At the r2SCAN+rVV10 level, BaEr2Se4 (space group Pnma) (at 600 K) shows a heat-carrier mean free path (median) of 15 nm, a median group velocity of heat-carrying phonons of 1.9 km/s and a median relaxation time of heat-carrying phonons of 6.9 ps.

According to r²SCAN, AgBS2 (space group I-42d) (T = 600 K) has a heat-carrier mean free path (median) of 1.6 nm, a median group velocity of heat-carrying phonons of 2.0 km/s and a median relaxation time of heat-carrying phonons of 1.5 ps.

According to r²SCAN, CsO2Sb (space group C2/c) (T = 300 K) has a heat-carrier mean free path (median) of 5.4 nm, a median group velocity of heat-carrying phonons of 1.9 km/s and a median relaxation time of heat-carrying phonons of 4.1 ps.

According to r2SCAN+U, Fr2O5Ti2 (space group C2/m) (T = 300 K) has a heat-carrier mean free path (median) of 7.7 nm, a median group velocity of heat-carrying phonons of 1.9 km/s and a median relaxation time of heat-carrying phonons of 7.2 ps.